First-principles data

1. Sn7GeO16 (space group Immm): DFT-r2SCAN shear modulus 101 GPa, Young's modulus 261 GPa, Poisson ratio 0.29, density 6.84 g/cm³, hydrostatic bulk modulus 205 GPa, universal anisotropy index 1.6